First-principles data

Crystal & Symmetry & Theory & Heat capacity at constant volume (50 K) [J/(mol K)] & Heat capacity at constant volume (100 K) [J/(mol K)] & Heat capacity at constant volume (200 K) [J/(mol K)] & Heat capacity at constant volume (298 K) [J/(mol K)] & Heat capacity at constant volume (600 K) [J/(mol K)] & Heat capacity at constant volume (1000 K) [J/(mol K)] \\
\hline
HfPdAs & P-62m & r2SCAN & 31.2 & 54.9 & 68.4 & 72.0 & 74.1 & 74.7 \\
U2Co3Ge & P63/mmc & r2SCAN & 44.4 & 96.6 & 132.0 & 141.0 & 147.6 & 148.8 \\
MgTa2S4 & Imm2 & r2SCAN & 25.9 & 72.8 & 131.6 & 152.6 & 168.7 & 172.2 \\
BaBi$_{6}$O$_{4}$(PO$_{4}$)$_{4}$ & P$\bar{1}$, triclinic & r2SCAN & 149 & 291 & 462 & 561 & 694 & 741 \\